{"compound": "OsBr5", "space_group": "No. 2", "method": "r2SCAN+rVV10", "electron effective mass mn* (density of states) [m_e]": 8.2, "conduction band effective density of states Nc at 300 K [cm⁻³]": 5.8e+20, "gap to the next-higher conduction band in the same spin channel [eV]": 0.00, "hole effective mass mh* [m_e]": 3.1, "density of states effective mass of holes [m_e]": 5.0, "effective density of states for holes at T = 300 K [cm⁻³]": 2.8e+20}
{"compound": "ordered BaSn0.5Ge0.5", "space_group": "No. 38", "method": "DFT-r2SCAN", "real part of the dielectric constant at a wavelength of 633 nm": 10, "imaginary dielectric function ε2(633 nm)": 15}
{"compound": "AgTa2F12", "space_group": "P-1", "method": "r2SCAN+rVV10", "magnetic moment on the silver atom [μ_B]": 0.62}
{"compound": "MgFe6P4", "space_group": "No. 187", "method": "DFT-r2SCAN", "average Bader charge of Mg [e]": 1.67, "average Bader charge of Fe [e]": 0.38, "average Bader charge of P [e]": -0.99}